HfCoAs (Pnma)
functional: DFT-r2SCAN
closest Co–As contact distance: 2.37 Å
closest Hf–As contact distance: 2.70 Å